| Crystal | Space group | Case | Functional | Remark | Result |
|---|---|---|---|---|---|
| Ca$_6$Co$_3$RuO$_{12}$ | R32, no. 155 | - | derived from the RPA on the spins' coupling (on r2SCAN+U's orbitals) | - | E$_{FM}$ − E$_{AFM}$ for the lowest antiparallel configuration (RPA) 6.4 meV per magnetic atom |
| film of aluminum arsenide (110) on cadmium tin phosphide (110), coincidence cell 4 | - | - | r2SCAN+rVV10 with HSE06 band edges | this method missed its lab check | hole barrier from AlAs into CdSnP$_2$ -0.32 eV; electron barrier from CdSnP$_2$ into AlAs 0.46 eV |
| CrAl$_5$ | R$\bar{3}$c, no. 167 | - | r2SCAN | - | density of states at the Fermi energy 0.32 per eV per atom |
| Ca$_3$Cu$_6$Sn$_5$ | Immm, no. 71 | - | r2SCAN | - | average Bader volume of Ca 14.1 Å³; average Bader volume of Cu 16.4 Å³; average Bader volume of Sn 27.5 Å³ |
| CoIn2SnO6 | R3 | - | r2SCAN+U | - | B/G 2.57; longitudinal speed of sound 6.14 km s⁻¹; v$_t$ 3.10 km s⁻¹; v$_m$ 3.48 km s⁻¹; θ$_D$ 452 K; κ$_{min}$ 1.3 W m-1 K-1 |
| K$_3$Mn$_2$Cl$_2$F$_5$ | I4/mmm, no. 139 | - | r2SCAN+U | - | shortest Mn–F bond length 2.08 Å; shortest Mn–Cl bond length 2.52 Å; shortest K–F bond length 2.93 Å |
| Sn$_2$S$_3$ | P2$_1$/m, no. 11 | Mössbauer hyperfine parameters of 119Sn | r2SCAN+rVV10 | - | ⟨δ⟩ relative to CaSnO$_3$ or SnO$_2$ 2.43 mm/s |
| Co$_2$Al | P4/mmm, no. 123 | - | r2SCAN | - | highest magnetic moment on any atom 2.17 μ_B; J$_s$ 0.85 T; absolute value of the spin polarization at E$_F$ 40 %; E(lowest non-FM order) − E(FM) 23 meV per magnetic atom |
| Sr2PdPt2 | C2/c | - | r2SCAN | - | ε″ (interband, 3 eV) 9.8; ε″ (interband, 5 eV) 6.3 |
| Ga$_2$Cr$_4$O$_9$ | P$\bar{3}$c1, no. 165 | - | r2SCAN+U | - | effective mass of holes in the a–b plane 5.5 m_0 |
| MgSi$_2$B$_{12}$ | Pnma, no. 62 | holes in the valence band | r2SCAN+SOC | - | maximum PF/τ at 300 K 13 ×10¹⁰ W/(m K² s); maximum PF/τ at 600 K 25 ×10¹⁰ W/(m K² s); maximum PF/τ at 900 K 36 ×10¹⁰ W/(m K² s) |
| AgZn$_2$AlS$_4$ | I$\bar{4}$2m, no. 121 | T/K = 300 | r2SCAN | - | lattice contribution to the thermal conductivity parallel to a 4.7 W m-1 K-1; κ$_L$ along b 4.7 W m-1 K-1; lattice thermal conductivity along [001] 3.6 W m-1 K-1 |
| KScSe2 | P3m1 | - | PET-OMAD-S+D3(BJ) (machine-learned potential) | doubtful: the cell is unstable against strain in DFT | C$_{11}$ 67.20 GPa; C$_{12}$ 25.85 GPa; C$_{13}$ 25.40 GPa; C$_{33}$ 102.8 GPa; C$_{44}$ -32.19 GPa |
| Hf$_3$Ir$_3$Co$_3$AlIn$_2$ | Imm2, no. 44 | - | HISS | - | computed bandgap energy 0.00 eV |
| MgNbOsAl | F$\bar{4}$3m, no. 216 | - | r2SCAN | - | computed E$_g$^dir 1.25 eV; computed band gap including spin-orbit coupling 0.38 eV |
| LaCrGa$_5$ | P4/mmm, no. 123 | - | r2SCAN | - | ρλ figure of merit along the worst transport axis 41.2 ×10⁻¹⁶ Ω m² |
| Ag$_5$(PO$_4$)Se | P4/nmm, no. 129 | point defect O$_\text{Se}$, growth conditions most conducive to defect formation | r2SCAN with HSE06 band edges | - | E$_f$(q = 0, E$_F$ = E$_{VBM}$) 1.68 eV; E$_f$(q = -1, E$_F$ = E$_{VBM}$) 2.91 eV; E$_f$(q = -2, E$_F$ = E$_{VBM}$) 4.54 eV |
| rock-salt HoSe | - | - | r2SCAN | - | ε″ (interband, 0.5 eV) 4.7; ε″ (interband, 0.75 eV) 2.4; ε″ (interband, 1 eV) 2.2; ε″ (interband, 1.25 eV) 2.0; ε″ (interband, 1.5 eV) 1.8; ε″ (interband, 2 eV) 1.5 |
| ordered Mg$_{0.25}$Zn$_{0.25}$Hg$_{0.5}$O | P$\bar{1}$, no. 2 | - | PBEsol | - | B$_0$ 96 GPa |
| YTa3O6 | P63/mcm | - | r2SCAN | - | computed bandgap energy 1.72 eV |
| PbCdSn2Sb4 | I-4 | - | HSE06 | - | V/N 37.9 Å3/atom |
| Cs$_3$PO$_4$ | Pnma, no. 62 | - | r2SCAN | - | density-of-states mass of conduction electrons 0.59 m_0; electron effective density of states (Nc) at 300 K 1.1e+19 per cm³; energy separation to the next conduction band 0.36 eV; hole effective mass 7.5 m_0; hole DOS effective mass 6.2 m_0; effective valence band density of states (300 K) 3.8e+20 per cm³ |
| C6H3ClN2O5 | P21 | - | r2SCAN+rVV10 | - | E_above_hull 594 meV/atom; energy of cohesion 4.83 eV per atom; theoretical density 1.91 g cm⁻³ |
| BaSr$_2$SnO | P4/mmm, no. 123 | - | r2SCAN+rVV10 | - | B$_0$ 47 GPa |
| AuCoP | P4/nmm, no. 129 | - | PBEsol | - | formation energy from the elements -0.20 eV per atom |
| Ba2TaO3N | Cmcm | holes | r2SCAN+SOC | - | thermopower S with 1e+18 carriers/cm³ at 300 K 529 μV/K; thermopower S with 1e+19 carriers/cm³ at 300 K 331 μV/K; thermopower S with 1e+20 carriers/cm³ at 300 K 136 μV/K; thermopower S with 1e+21 carriers/cm³ at 300 K 20 μV/K |
| TiNiP | Pnma, no. 62 | - | r2SCAN | - | Bader partial charge averaged over Ti sites 1.42 e; Bader partial charge averaged over Ni sites -0.17 e; Bader partial charge averaged over P sites -1.24 e |
| Rb$_2$CrNp$_2$S$_6$ | C2/m, no. 12 | - | HSE06 | - | computed E$_g$ (one spin channel) 3.65 eV |
| Sr2Zn5Ge | Cmcm | - | r2SCAN | - | NN Zn–Zn separation 2.53 Å; shortest Zn–Ge bond length 2.56 Å; shortest Sr–Zn bond length 3.19 Å |
| CsTmZnSe$_3$ | Cmcm, no. 63 | point defect H$_\text{i}$, growth conditions most conducive to defect formation | r2SCAN+rVV10 with HSE06 band edges | - | E$_f$(q = +1, E$_F$ = E$_{VBM}$) 0.59 eV; E$_f$(q = 0, E$_F$ = E$_{VBM}$) 2.70 eV; E$_f$(q = -1, E$_F$ = E$_{VBM}$) 3.96 eV |
| NaAu$_2$Tl | P6$_3$/mmc, no. 194 | - | r2SCAN, intrinsic part, bands filled at 300 K | - | σ$_{SH}$ (r2SCAN) 60 ħ/e S/cm; r2SCAN spin Hall conductivity with spin polarization parallel to the spin current 119 ħ/e S/cm |
| Cs$_8$Pb$_7$SnO$_{12}$ | Pm, no. 6 | - | HSE06 | - | computed E$_g$^dir 3.17 eV; computed band gap including spin-orbit coupling 3.07 eV; theoretical density 5.68 g cm⁻³; energy above the convex hull of competing phases 13 meV/atom |